Compound & Space group & Case & Method & Remark & Magnetic moment [μB/atom] \\
\hline
NbMnC & P4/nmm & - & DFT-PBEsol & - & 0.00 \\
rhombohedral ZrCaN$_2$ & R$\bar{3}$m & - & hybrid DFT (HSE06) & - & 0.00 \\
tetragonal FeMn$_3$ & P4/mmm & - & DFT (r2SCAN) & - & 1.24 \\
tetragonal PdUSb$_2$ & P4/nmm & +1% biaxial strain in the (001) plane & DFT (LDA) & - & 0.00 \\
monoclinic IrBa$_3$LiO$_6$ & C2/c & - & DFT (r2SCAN) & - & 0.00 \\
trigonal LaCa & P$\bar{3}$m1 & - & DFT (r2SCAN) & - & 0.07 \\
cubic SnGa$_3$Mn$_{11}$Ta & Pm$\bar{3}$m & - & DFT (r2SCAN) & - & 1.00 \\
triclinic Cu$_2$K$_3$HP$_4$O$_{14}$ & P$\bar{1}$ & - & DFT (r2SCAN) & - & 0.00 \\
monoclinic MoTi$_2$ZnO$_8$ & P2/c & - & r²SCANh & - & 0.00 \\
Ag5TiS4 & Cm & - & r²SCAN+rVV10 & - & 0.00 \\
Sr4CdTl3 & I4/mmm & - & DFT-PBEsol & - & 0.00 \\
monoclinic NiPtCo$_6$ & C2/m & +1.2% uniaxial strain along [100] & DFT (r2SCAN) & - & 1.54 \\
cubic Ag$_2$As$_2$O$_7$ & Fd$\bar{3}$m & - & DFT (r2SCAN) & - & 0.00 \\
Magnéli phase V5O9 & P-1 & - & hybrid DFT (HSE06) & the magnetic order is undecided & 0.50 \\
FeCo6Rh & Amm2 & - & DFT (r2SCAN) & - & 1.88 \\
Co3Rh2Ga8 & Cmmm & - & DFT (r2SCAN) & - & 0.00 \\
tetragonal CuEuLaO$_4$ & I4mm & - & DFT (r2SCAN) & - & 0.00 \\
triclinic SrGa$_2$Se$_4$O$_{12}$ & P$\bar{1}$ & - & hybrid DFT (HSE06) & - & 0.00 \\
tetragonal Pt$_4$Fe$_5$ & I4/mmm & - & DFT (r2SCAN) & - & 1.85 \\
orthorhombic BeY$_2$O$_4$ & Pnma & - & DFT (r2SCAN) & - & 0.00 \\
cubic Cs$_4$GeTe$_4$ & P$\bar{4}$3n & - & r²SCAN+rVV10 & - & 0.00 \\
ErPdBi & F-43m & - & DFT-PBEsol & - & 0.90 \\
triclinic Nb$_3$VO$_{22}$S$_4$ & P1 & - & r²SCAN+rVV10 & - & 0.00 \\
orthorhombic AlCo$_6$Tc$_5$ & Cmmm & - & DFT (r2SCAN) & - & 1.32 \\